HSE06+SOC gives negative charge carriers (e⁻) in tetragonal copper indium gallium selenide Cu2InGaSe4 in I-42m, #121 a max. power factor/τ (T = 300 K) of 1.4 ×10¹⁰ W/(m K² s), a max. power factor/τ (T = 600 K) of 6.0 ×10¹⁰ W/(m K² s) and a max. power factor/τ (T = 900 K) of 14 ×10¹⁰ W/(m K² s).

HSE predicts that hexagonal niobium tungsten chromium nitride NbW4CrN6 in P-6m2, #187 (ferromagnetic (10-10) planes stacked antiferromagnetically) has a theoretical VBM–CBM gap of 0.00 eV.

r²SCAN predicts that tetragonal rubidium barium actinium fluoride Rb2BaAcF8 in I-4m2, #119 has a Ba 5d projected DOS at the Fermi level (states/eV per Ba atom) of 0.013, an Ac 6d projected DOS at the Fermi level (states/eV per Ac atom) of 0.004, an Ac 5f projected DOS at the Fermi level (states/eV per Ac atom) of 0.056 and a F 2p projected DOS at the Fermi level (states/eV per F atom) of 1.70.

r²SCAN gives TiFeRhSn in F-43m a cell volume per atom of 15.1 Å3/atom.

r²SCAN gives La9Sb16Br3 in P63/m an E_g (r2SCAN, no SOC) of 0.25 eV.

r²SCAN gives SrZnO2 in P3121 (at 300 K) a frequency below which phonons contribute 50% of κ_L in 100 nm grains of 79 cm-1 and a frequency below which phonons contribute 90% of κ_L in 100 nm grains of 171 cm-1.

r²SCAN gives tetragonal intermetallic ZrNbBi in I4/mmm, #139 an ε_2 at 0.5 eV excluding the intraband (Drude) term of 41, an ε_2 at 0.75 eV excluding the intraband (Drude) term of 30, an ε_2 at 1 eV excluding the intraband (Drude) term of 31, an ε_2 at 1.25 eV excluding the intraband (Drude) term of 30, an ε_2 at 1.5 eV excluding the intraband (Drude) term of 23 and an ε_2 at 2 eV excluding the intraband (Drude) term of 20.

r²SCAN gives orthorhombic zirconium gold antimonide ZrAuSb2 in Amm2, #38 (remark: elastically unstable) a C11 of 135 GPa, a C12 of 82.7 GPa, a C13 of 93.7 GPa, a C22 of 133 GPa, a C23 of 60.2 GPa and a C33 of 145 GPa.

r2SCAN+SOC predicts that negative charge carriers (e⁻) in orthorhombic rubidium calcium bromide RbCaBr3 in Pnma, #62 has a Seebeck coefficient at 300 K and a carrier concentration of 1e+18 cm⁻³ of -360 uV/K, a Seebeck coefficient at 300 K and a carrier concentration of 1e+19 cm⁻³ of -173 uV/K, a Seebeck coefficient at 300 K and a carrier concentration of 1e+20 cm⁻³ of -69 uV/K and a Seebeck coefficient at 300 K and a carrier concentration of 1e+21 cm⁻³ of -68 uV/K.

r²SCAN gives rhombohedral rubidium copper palladium fluoride Rb2Cu3PdF12 in R-3m, #166 an electron effective mass of 8.20 mₑ.

HSE gives orthorhombic Sc3Se2S in Immm, #71 (uniaxial strain ε = -1% along [001]) a cell volume per atom of 19.2 Å3/atom.

r2SCAN+U gives orthorhombic chromium tin fluoride CrSnF5 in Immm, #71 an absolute value of the spin moment μ_S at the Cr site (SOC included) of 2.40 μB.

r²SCAN predicts that Li3NbO3 in Pnma has a theoretical direct band gap of 1.84 eV.

r²SCAN gives the (110) surface of CoPt3 in Pm-3m (ending in half a plane of CoPt over 2 Pt) a scalar surface stress ½ Tr f (positive if tensile) of 2.7 N/m.

r2SCAN with HSE06 band edges gives a Cd-on-Al antisite in tetragonal silver cadmium aluminum sulfide AgCd2AlS4 in I-42m, #121 (at the chemical potential limit most favorable to the defect) (remark: further charges may be stable) a midgap formation energy of 0.72 eV.

optB88-vdW predicts that rhombohedral intermetallic Ta2W3Nb2 in R-3m, #166 has a theoretical VBM–CBM gap of 0.00 eV.

r²SCAN predicts that orthorhombic intermetallic La2PdAuZn4 in Amm2, #38 (remark: metallic, and in good metals electrons carry most of the heat) has a ratio of bulk modulus to shear modulus of 3.17, a compressional wave velocity of 3.64 km s⁻¹, a transverse acoustic velocity of 1.72 km s⁻¹, a v_m of 1.93 km s⁻¹, a θ_Debye of 211 K and a lower limit of lattice thermal conductivity of 0.53 W/m·K.

r2SCAN+rVV10 predicts that tetragonal HfH2(101)/cubic Ag(100) has a W_sep of 2.02 J/m2, a shortest nearest-neighbor distance across the interface of 2.12 Å and a contact potential difference (CPD) of -0.465 eV.

HSE gives the tetragonal neptunium arsenide NpAs2 (1 0 0) surface in P4/nmm, #129 (9.8 Å thick) a density of states within about 0.2 eV of the Fermi energy of 0.357 states/eV per atom, a near-E_F spin polarization of 24.57 % and a maximum local spin moment of 3.447 μB.

r2SCAN+rVV10 gives a NbSe2 contact to monolayer PdS2 a rigid work of separation of 0.292 J/m2, an interlayer distance of 3.139 Å, a work function Φ of the contact of 5.776 eV and a vacuum-level shift ΔE_vac upon sheet adsorption of -0.272 eV.

r²SCAN predicts that hexagonal zirconium aluminum nitride Zr2AlN in P63/mmc, #194 has a shear modulus of elasticity of 104 GPa and an elastic modulus (E) of 254 GPa.

r²SCAN gives monoclinic calcium niobium oxide CaNb3O8 in Cm, #8 a ρ of 4.30 g/cm^3.

r2SCAN+D4 predicts that trigonal Bi2Ge2S5 in P-3m1, #164 has a formation enthalpy of -0.29 eV atom⁻¹.

r²SCAN predicts that tetragonal barium nickel germanide BaNi2Ge2 in I4/mmm, #139 has a bulk resistivity times mean free path along the axis where the product is largest of 30.0 ×10⁻¹⁶ Ω m².

HSE gives negative charge carriers (e⁻) in rhombohedral cesium praseodymium sulfide CsPrS2 in R-3m, #166 a Seebeck coefficient at 300 K and a carrier concentration of 1e+18 cm⁻³ of -519 uV/K, a Seebeck coefficient at 300 K and a carrier concentration of 1e+19 cm⁻³ of -322 uV/K, a Seebeck coefficient at 300 K and a carrier concentration of 1e+20 cm⁻³ of -143 uV/K and a Seebeck coefficient at 300 K and a carrier concentration of 1e+21 cm⁻³ of -38 uV/K.

PET-OMAD-S (machine-learned potential) predicts that orthorhombic Au3TaSe2Te2 in Cmm2, #35 has a cell volume per atom of 28.9 Å3/atom.

r²SCAN predicts that tetragonal yttrium iridium gallium silicide YIr2GaSi in P4/nmm, #129 has an ε_2 at 0.5 eV excluding the intraband (Drude) term of 50, an ε_2 at 0.75 eV excluding the intraband (Drude) term of 24, an ε_2 at 1 eV excluding the intraband (Drude) term of 27, an ε_2 at 1.25 eV excluding the intraband (Drude) term of 13, an ε_2 at 1.5 eV excluding the intraband (Drude) term of 19 and an ε_2 at 2 eV excluding the intraband (Drude) term of 17.

r2SCAN+rVV10 with HSE06 band edges predicts that tetragonal AlGaAs2(112) [zincblende (110)] covered by tetragonal MgGeAs2(110), coincidence cell 2 (remark: not checked against measurements) has a VBO (MgGeAs2 relative to AlGaAs2) of -0.05 eV and a CBO (MgGeAs2 relative to AlGaAs2) of -0.29 eV.

r2SCAN+U predicts that monoclinic zirconium vanadium oxide ZrVO4 in P21/c, #14 has an electric field gradient (EFG) V_zz at zirconium nuclei of 13.6 ×10²¹ V/m², a (V_xx − V_yy)/V_zz at the Zr site of 0.17, a Zr quadrupolar coupling constant C_Q (absolute value) of 57.9 MHz, a Zr NQR frequency ν_NQR (highest line) of 17.3 MHz, an electric field gradient (EFG) V_zz at vanadium nuclei of -6.41 ×10²¹ V/m² and a (V_xx − V_yy)/V_zz at the V site of 0.87.

r²SCAN predicts that monoclinic CaPuO2Br in P21/m, #11 has an energy offset ΔE to the next same-spin valence band of 0.00 eV.

r2SCAN+U and HSE06 gives monoclinic CaLaFeCrO6 in Pc, #7 a strongest infrared line wavenumber of 224 cm-1, an integrated molar absorption coefficient of the strongest IR band of 1438 km/mol, a total integrated IR intensity of 14620 km/mol and a wavenumber of the highest-lying longitudinal polar phonon of 742 cm-1.

HSE predicts that rhombohedral sodium samarium telluride NaSmTe2 in R-3m, #166 has an undoped electrical conductivity over relaxation time along the a axis at 900 K of 0.00032 ×10¹⁸ per Ω m s and an intrinsic c-axis conductivity per unit relaxation time (σ_c/τ) at T = 900 K of 0.00018 ×10¹⁸ per Ω m s.